When Cu2CdSiSSe3 (space group Cm, monoclinic) is calculated with PET-OMAD-S (machine-learned potential), the cell volume is 336.4 Å³ and the number of atoms in the cell is 16.
When RbPd2Te3 (space group R-3m) is calculated with r2SCAN+rVV10, the cell volume (hexagonal axes) is 1097 Å³ and the number of formula units Z is 6.
We ran PBEsol on B1 scandium antimonide and found that its cell volume (8 atoms) is 195.4 Å³ and its volume per atom is 24.43 Å³.
When Al6P5As (space group C222) is calculated with r2SCAN, the cell volume (24 atoms) is 500.6 Å³.